K2ScHBr6 (space group P-1) was studied in r2SCAN+rVV10 shifted to the HSE06 gap, where its photon energy hν at the 1 per micron onset of direct absorption equals 4.52 eV, its calculated energy difference ΔE (absorption onset minus band gap) equals 0.03 eV, its photon energy hν at the 10 per micron onset of direct absorption equals 4.60 eV, its direct absorption coefficient at 589 nm equals 0.00 per μm and its ideal solar conversion efficiency of a 0.5 micron thick PV cell without phonon-assisted absorption equals 0.0 %.
Within r2SCAN+rVV10 shifted to the HSE06 gap, C16H14CoN2O5 (space group P-1) is found to have a photon energy hν at the 1 per micron onset of direct absorption of 3.26 eV, a calculated energy difference ΔE (absorption onset minus band gap) of 0.03 eV, a photon energy hν at the 10 per micron onset of direct absorption of 3.34 eV, a direct absorption coefficient at 589 nm of 0.00 per μm and an ideal solar conversion efficiency of a 0.5 micron thick PV cell without phonon-assisted absorption of 2.4 %.